Simulation summary

DFT-PBEsol predicts that ScLuO3 (P3m1) has a unit cell volume (5 atoms) of 57.73 Å³ and a volume per atom of 11.55 Å³.

DFT-PBE predicts that ordered Sn0.25Ge0.75Se (Cm) has a unit-cell volume (16 atoms) of 403.6 Å³ and a volume per atom of 25.23 Å³.

DFT-PBEsol gives potassium gold lithium telluride (K2AuLiTe2) (C2/m) a conventional cell volume (Z = 2) of 433.7 Å³ and a volume per atom of 36.15 Å³.

r2SCAN+D3(BJ)-ATM gives hafnium digermanide (Cmcm) a conventional cell volume (12 atoms) of 211.2 Å³.

HSE06+D3 gives thorium disulfide (P63/mmc) a cell volume of 158.5 Å³ and a number of formula units Z of 2.

BLYP predicts that scandium oxide (Sc2O) (P-3m1) has a unit cell volume of 48.59 Å³ and a number of formula units Z of 1.

r2SCAN+rVV10 predicts that mercury telluride (P42/mnm) has a unit-cell volume of 293.6 Å³ and a number of atoms in the cell of 8.

MACE-MPA-0 (machine-learned potential) gives In3PAs2 (P3m1) a unit cell volume of 171.8 Å³ and a number of atoms in the cell of 6.

PET-OMAD-S (machine-learned potential) predicts that Al2GaNP2 (I-4m2) has a unit-cell volume of 195.9 Å³, a number of atoms in the cell of 12 and a volume per atom of 16.33 Å³.

DFT-PBE gives Ni3PtGe2Si2 (Pm) a unit cell volume of 110.6 Å³ and a number of formula units Z of 1.

MEAM (force field) predicts that aluminum (Fm-3m) has a unit-cell volume of 66.17 Å³, a number of atoms in the cell of 4 and a volume per atom of 16.54 Å³.

DFT-r2SCAN gives strontium tantalum oxide (SrTa4O8) (Pmm2) a conventional cell volume (39 atoms) of 487.9 Å³ and a volume per atom of 12.51 Å³.

MACE-MPA-0 (machine-learned potential) gives L21 GaZrCo2 a unit cell volume of 221.8 Å³ and a number of formula units Z of 4.

MACE-MPA-0 (machine-learned potential) predicts that Ga2Ag2TeSe3 (C2) has a conventional cell volume of 435.6 Å³ and a number of formula units Z of 2.

rev-vdW-DF2 predicts that titanium trialuminide (Fmmm) has a unit cell volume of 254.4 Å³, a number of atoms in the cell of 16 and a volume per atom of 15.90 Å³.

DFT-r2SCAN gives intermetallic TaPtCuZn (F-43m) a cell volume of 234.4 Å³ and a number of atoms in the cell of 16.

DFT-r2SCAN gives HfGeSi2O8 (I-4m2) a unit cell volume (Z = 2) of 241.6 Å³ and a volume per atom of 10.07 Å³.

PET-OMAD-S (machine-learned potential) predicts that intermetallic NbMo (Pm-3m) has a unit cell volume of 32.59 Å³, a number of atoms in the cell of 2 and a volume per atom of 16.29 Å³.

SevenNet-0 (machine-learned potential) gives TaMoCuAl5 (P4/mmm) a unit cell volume of 122.0 Å³ and a number of atoms in the cell of 8.

DFT-r2SCAN gives rutile SnO2 (P42/mnm) a unit cell volume of 72.52 Å³ and a number of formula units Z of 2.

DFT-r2SCAN gives Na2LiTlF6 (R-3) a unit-cell volume (hexagonal axes, 30 atoms) of 387.3 Å³.

DFT-r2SCAN gives rhenium iridium boride (ReIrB2) (P-6m2) a volume of the unit cell (4 atoms) of 42.20 Å³ and a volume per atom of 10.55 Å³.

DFT-r2SCAN gives uranium dodecaboride (Fm-3m) a volume of the unit cell of 413.4 Å³ and a number of formula units Z of 4.

EAM (force field) predicts that Au3CuNi2Pt6Co4 (P1) has a cell volume of 214.9 Å³ and a number of formula units Z of 1.

r2SCAN+rVV10 predicts that lanthanum zinc telluride (La5ZnTe4) (I4/m) has a unit-cell volume of 662.8 Å³ and a number of atoms in the cell of 20.

DFT-PBEsol predicts that lead silicide (Pb3Si7) (R3m) has a unit-cell volume (hexagonal axes, Z = 3) of 759.7 Å³ and a volume per atom of 25.32 Å³.

r2SCAN+rVV10 predicts that C7H10N2O2 (P-1) has a cell volume (42 atoms) of 348.2 Å³.

DFT-r2SCAN gives intermetallic Fe2Pd3CuAl6 (P-3m1) a volume of the unit cell (12 atoms) of 160.7 Å³.

DFT-PBEsol predicts that AuAlS2 (P2/c) has a conventional cell volume (8 atoms) of 147.4 Å³ and a volume per atom of 18.42 Å³.

rVV10 predicts that MnSeTe (P3m1) has a unit-cell volume of 71.63 Å³ and a number of atoms in the cell of 3.

DFT-r2SCAN predicts that Ti8Ga2C4Sb3 (R3m) has a cell volume (hexagonal axes) of 1737 Å³ and a number of formula units Z of 6.

optPBE-vdW gives intermetallic TiPd2Zn (I4/mmm) a conventional cell volume of 120.4 Å³ and a number of formula units Z of 2.